compound, symmetry, functional, result
ordered Hf0.5Ti0.5Cl3, Fm-3m, SevenNet-l3i5 (machine-learned potential), volume of the conventional unit cell 965.7 Å³; number of atoms in the cell 32; volume per atom 30.18 Å³
ordered In2Se0.5S0.5, R-3m, DFT (PBEsol), "volume of the unit cell (hexagonal axes, 36 atoms) 912.8 Å³"
Ti3Ru2Sn3, P-62m, DFT (r2SCAN), unit cell volume 141.8 Å³; number of formula units Z 1; volume per atom 17.73 Å³
Lu3ScCo2, Fd-3m, DFT (PBE), cell volume (96 atoms) 1916 Å³
LiMgB15C3N12, R-3, DFT (r2SCAN), "volume of the conventional unit cell (hexagonal axes, Z = 6) 1812 Å³"
Zn10PdO12, C2/m, hybrid DFT (HSE06), cell volume V 469.7 Å³; number of formula units Z 2
BaScTe2, R-3m, r2SCAN+rVV10, unit cell volume (hexagonal axes) 389.0 Å³; number of atoms in the cell 12
Mn16GeC4, C2/m, DFT (r2SCAN), unit cell volume (Z = 2) 485.9 Å³
AgGaSnO4, I-4, hybrid DFT (HSE06), cell volume (14 atoms) 233.1 Å³
CsTl2CaCl5, Immm, r2SCAN+rVV10, unit cell volume 593.8 Å³; number of formula units Z 2; volume per atom 32.99 Å³
Cu(O2)2, Pnnm, r2SCAN+U+rVV10, cell volume V (10 atoms) 96.90 Å³
P, R-3m, r2SCAN+D3(BJ), "unit cell volume (hexagonal axes, 24 atoms) 615.0 Å³"
Pb2CuZnO4, P4/mmm, MACE-MPA-0 (machine-learned potential), volume of the conventional unit cell 130.3 Å³; number of formula units Z 1
NbV5In2, I4/mmm, DFT (r2SCAN), unit cell volume 253.1 Å³; number of formula units Z 2
ThRu2B2, Fddd, DFT (r2SCAN), unit cell volume (40 atoms) 594.8 Å³
La2YLuO4Te2, Amm2, DFT (PBEsol), unit cell volume (20 atoms) 396.8 Å³
AgCr3O8, C2/m, r2SCAN+U, cell volume (Z = 2) 319.7 Å³
CrCl2, Pnn2, SevenNet-0 (machine-learned potential), volume of the conventional unit cell 148.9 Å³; number of atoms in the cell 6
KCuC2, P4/mmm, DFT-LDA, unit cell volume (4 atoms) 82.89 Å³
RbNiSO4, P21, PBE+U, unit cell volume 237.0 Å³; number of atoms in the cell 14
SnSO4, C2/c, r2SCAN+rVV10, unit-cell volume 317.0 Å³; number of formula units Z 4
InScN2, R3m, MS2, cell volume (hexagonal axes) 181.4 Å³; number of atoms in the cell 12
WRu, P4/mmm, DFT (r2SCAN), unit cell volume 29.94 Å³; number of atoms in the cell 2
AlSiCN, Pmn21, optB86b-vdW, cell volume V (8 atoms) 84.24 Å³